HSE06 with spin–orbit coupling predicts that CB electrons in AgAuTe4 in #13 has a Seebeck coefficient at 600 K (doping 1e+18 per cm³) of -28 μV/K, a Seebeck coefficient at 600 K (doping 1e+19 per cm³) of -111 μV/K, a Seebeck coefficient at 600 K (doping 1e+20 per cm³) of -143 μV/K and a Seebeck coefficient at 600 K (doping 1e+21 per cm³) of -68 μV/K.
r2SCAN predicts that CaGeO2(OH)2 in #9 has an electron effective mass of 0.46 electron masses.
r²SCAN+U predicts that CeMgInBr6 in P-31c has a field gradient Vzz (Mg) of -0.106 ×10²¹ V/m², a field gradient's asymmetry (Mg) of 0.00, a quadrupole coupling size (Mg) of 0.509 MHz, a highest NQR line (Mg) of 0.153 MHz, a field gradient Vzz (In) of -0.67 ×10²¹ V/m² and a field gradient's asymmetry (In) of 0.00.
LDA gives Li2GeSe3 in #44 a volume of 22.3 Å³ per atom.
r²SCAN with spin-orbit coupling gives Zn3Te2S in Cc a split-off energy of the valence edge in r2SCAN of 0.628 eV, a spin splitting at the valence edge in r2SCAN of 0.000 meV, a linear coefficient of the valence edge's spin splitting in r2SCAN of 0.16 eV Å, a share of Rashba's pattern in the valence edge's spins in r2SCAN of 42 % and a share of the valence edge's spins on one axis in r2SCAN of 99 %.
r2SCAN predicts that K2PbGeO4 in #31 has an energy above hull of 31 meV/atom, a cohesive energy of 4.20 eV/atom, a density of 4.72 g/cm³ and a formation energy with spin-orbit coupling of -1.700 eV/atom.
r2SCAN gives Zr5Ge3 in #140 a states at the Fermi level per eV per atom of its element (Zr 4d) of 1.22, a states at the Fermi level per eV per atom of its element (Ge 4s) of 0.017 and a states at the Fermi level per eV per atom of its element (Ge 4p) of 0.17.
HSE06 gives SrPb2HgF8 in #47 a calculated band gap of 3.96 eV.
r2SCAN predicts that GeIrO4 in Cmmm has an elastic constant (C11) of 484 GPa, an elastic constant (C12) of 30.6 GPa, an elastic constant (C13) of 256 GPa, an elastic constant (C22) of 599 GPa, an elastic constant (C23) of 115 GPa and an elastic constant (C33) of 542 GPa.
r2SCAN gives Li3CdGa in #11 a volume of 16.6 Å³ per atom.
HSE06 predicts that CoCuSn6 (10-10) in #148 (5.3-Å-thick slab) has a work function of 4.63 eV.
HSE06 predicts that SrScS2 in #123 has a density of states within about 0.4 eV of the Fermi level of 0.363 states/eV per atom.